1. HgZnSe2 in Ima2: SCAN0 (remark: doubtful: it includes the strain energy of another functional's geometry) energy difference ΔE with respect to the R3m ordered configuration -7.149 meV per atom